Computed values

compound  symmetry  theory  result
SnSr$_{2}$  #62  PET-OMAD-S (machine-learned potential)  unit cell volume 437.9 Å³; number of formula units Z 4; volume per atom 36.50 Å³
Ni$_{9}$ScLa$_{2}$  #166  r2SCAN  unit-cell volume (hexagonal axes) 517.3 Å³; number of formula units Z 3
Pb$_{2}$SnGeSe$_{4}$  #123  LDA  volume of the conventional unit cell (8 atoms) 205.5 Å³
In$_{6}$Ti$_{5}$Hf  #71  r2SCAN  unit-cell volume (24 atoms) 464.4 Å³
Hf3Au2Al4  C2/m  r2SCAN  unit cell volume (Z = 2) 320.0 Å³
Al$_{2}$GeSiO$_{7}$  #8  PBEsol  unit cell volume 231.1 Å³; number of formula units Z 2
Cu$_{2}$SrGeSe$_{4}$  #152  r2SCAN  cell volume 577.7 Å³; number of atoms in the cell 24
Cd$_{4}$Zn$_{2}$SeTe$_{5}$  #156  BEEF-vdW  unit-cell volume 404.7 Å³; number of atoms in the cell 12
θ-TaN  -  r2SCAN  unit cell volume 21.53 Å³; number of formula units Z 1
Na4MgSi2Se6  C2  r2SCAN  cell volume (Z = 2) 612.6 Å³
VTa$_{3}$N$_{4}$  #187  PBEsol  unit-cell volume 80.98 Å³; number of formula units Z 1; volume per atom 10.12 Å³
LaYAl2O6  R32  r2SCAN+D3(BJ)  unit-cell volume (hexagonal axes) 313.3 Å³; number of formula units Z 3; volume per atom 10.44 Å³